Computed values

| Formula | Symmetry | Method | Result |
|---|---|---|---|
| Sr3Fe2O7 | I4/mmm | r2SCAN+U | N(E_F) 0.092 per eV per atom |
| SrAuAl | P213 | r2SCAN | electric field gradient (EFG) V_zz at strontium nuclei 0.41 ×10²¹ V/m²; asymmetry parameter of the electric field gradient at Sr 0.00; Sr quadrupolar coupling constant C_Q (absolute value) 3.01 MHz; highest-frequency Sr NQR line 0.502 MHz; electric field gradient (EFG) V_zz at aluminum nuclei 3.66 ×10²¹ V/m²; asymmetry parameter of the electric field gradient at Al 0.00 |
| Sr3Ca4Sn3N2 | Cmmm | r2SCAN | interband contribution to ε_2 at 3 eV 12; interband contribution to ε_2 at 5 eV 5.2 |
| MgCd3Zn2Se6 | P3m1 | HSE06 | calculated smallest valence-to-conduction band gap at the same k-point 1.828 eV; harmonic average of the effective mass of holes over crystal directions 0.416 m_e |